Computed values

When Ti3Cr3Ge2Si in P-62m (double counting: fixed, bands: pbesol, kelvin: 600) is calculated with PBEsol+DMFT at 600 K with a fixed double counting, the proportion of states on the magnetic ions at the poorer edge of the DMFT band gap, defined as 0 if the gap is absent or set by a broad band is 0.00 %. When L12 Fe3Ga (double counting: fixed, bands: pbesol, kelvin: 600) is calculated with PBEsol+DMFT at 600 K with a fixed double counting, the proportion of states on the magnetic ions at the poorer edge of the DMFT band gap, defined as 0 if the gap is absent or set by a broad band is 0.00 % and the site-averaged persistent magnetic moment μ_Fe in DMFT is 1.75 μB.